First-principles data

formula; symmetry; system; theory; result
KRhF6; R-3; at 15 GPa; LDA; "density of states N(E) averaged over approximately E_F ± 0.2 eV 0.636 states/eV per atom; degree of spin polarisation around E_F -94.11 %; maximum site-projected spin moment 1.067 μ_B"
intermetallic Hf2Co; I4/mcm; constrained to the Ta2Co lattice; r2SCAN; "density of states N(E) averaged over approximately E_F ± 0.2 eV 1.154 states/eV per atom; G_Hill 21.94 GPa; polycrystalline Young's modulus (Hill) 63.72 GPa; stiffness matrix element C11 274.9 GPa; stiffness matrix element C12 252.3 GPa; stiffness matrix element C13 177.7 GPa"
BaPdAgIn; R3m; -; r2SCAN-L; "density of states N(E) averaged over approximately E_F ± 0.2 eV 0.573 states/eV per atom; avg. Fermi velocity v_F 5.582 10⁵ m/s"
barium iridium palladium oxide BaIrPdO6; P312; -2.4% (0001) biaxial strain; LDA; "density of states N(E) averaged over approximately E_F ± 0.2 eV 0.533 states/eV per atom; degree of spin polarisation around E_F 10.51 %; maximum site-projected spin moment 1.117 μ_B"
intermetallic VCo; Pm-3m; uniaxially strained by +1.5% along [111]; LDA; "density of states N(E) averaged over approximately E_F ± 0.2 eV 1.471 states/eV per atom; avg. Fermi velocity v_F 2.423 10⁵ m/s; degree of spin polarisation around E_F 29.94 %; maximum site-projected spin moment 1.063 μ_B; E_MCA (positive: easy axis, negative: easy plane) -0.001 meV/atom; MAE per unit volume (positive for easy-axis anisotropy) -0.013 MJ/m³"
yttrium iridium oxide Y3IrO; Cmcm; (100) facet, 5.5-Å-thick slab; PBEsol; density of states N(E) averaged over approximately E_F ± 0.2 eV 0.853 states/eV per atom
Heusler TiPd2In; -; (110) facet, 6.7-Å-thick slab; PBEsol; density of states N(E) averaged over approximately E_F ± 0.2 eV 0.865 states/eV per atom
Co2Ni2GeSi3; Fmm2; (110) facet, 6.6-Å-thick slab; HSE06; "density of states N(E) averaged over approximately E_F ± 0.2 eV 0.170 states/eV per atom; degree of spin polarisation around E_F 7.56 %; maximum site-projected spin moment 1.595 μ_B"
intermetallic MgY3Rh3Zn2; Amm2; -; SCAN+rVV10; density of states N(E) averaged over approximately E_F ± 0.2 eV 0.496 states/eV per atom
Bi2Sb2Se3Te3; Imm2; -; OFR2; density of states N(E) averaged over approximately E_F ± 0.2 eV 0.598 states/eV per atom
Sc2PBi; P63/mmc; at 1.5 GPa; TM; density of states N(E) averaged over approximately E_F ± 0.2 eV 0.626 states/eV per atom
intermetallic Nb5Ru; Cmmm; -; LDA; density of states N(E) averaged over approximately E_F ± 0.2 eV 0.771 states/eV per atom